Q: What does r2SCAN+rVV10 give for hexagonal RbSnSb in P63mc?
A: The volume of the conventional unit cell is 229.0 Å³, the number of atoms in the cell is 6 and the volume per atom is 38.17 Å³.